formula  space group  method  result
SrCuZn2Sn  Imm2  r2SCAN+rVV10+SOC  volume of the unit cell 206.2 Å³; number of atoms in the cell 10
Fe3Mn5  Cmmm  r2SCAN  unit cell volume (16 atoms) 202.6 Å³
Pb4CdTe5  Immm  PBEsol  unit cell volume (20 atoms) 642.9 Å³
zinc-blende boron phosphide  F-43m  PBE+D3(BJ)  conventional cell volume (8 atoms) 91.77 Å³